Simulation summary

crystal; space group; system; method; result; measured
ScMn2Ni4Si2; I4/mmm; -; DFT-r2SCAN; "density 6.38 g/cm³; energy above competing phases 75 meV/atom; cohesive energy 4.81 eV/atom; states at Fermi level 0.44 per eV per atom"; -
VReBr6; P-31m, #162; -; r2SCAN+U+rVV10; "density 5.28 g/cm³; energy above competing phases 16 meV/atom"; -
KNi3Se6; P-31m, #162; -; r2SCAN+rVV10; "density 4.62 g/cm³; energy above competing phases 39 meV/atom; cohesive energy 3.66 eV/atom; states at Fermi level 0.42 per eV per atom"; -
PaC; Fm-3m; -; DFT-r2SCAN; "density 12.27 g/cm³; energy above competing phases -52 meV/atom; cohesive energy 7.57 eV/atom; states at Fermi level 0.77 per eV per atom"; -
ZrCrP; Pnma; -; DFT-PBE; "density 6.44 g/cm³; energy above competing phases 4 meV/atom; cohesive energy 5.55 eV/atom; states at Fermi level 0.51 per eV per atom"; -
LiMnCrCl6; R3; -; DFT-r2SCAN; "density 2.81 g/cm³; cohesive energy 3.44 eV/atom"; -
NaCl-type sodium bromide; -; -0.5% biaxial strain in the (110) plane; DFT-r2SCAN; "density 3.297 g/cm³; mean distance to the nearest neighbour 2.951 Å; shortest distance from Br to its first shell of neighbours 2.951 Å; longest distance from Br to its first shell of neighbours 2.963 Å; strain normal to the (110) plane 0.321 %"; unstrained NaBr (Fm-3m): density 3.205 g/cm³
RbCdZrF7; Cmcm, #63; -; DFT-r2SCAN; "density 4.35 g/cm³; energy above competing phases 2 meV/atom; cohesive energy 4.80 eV/atom"; -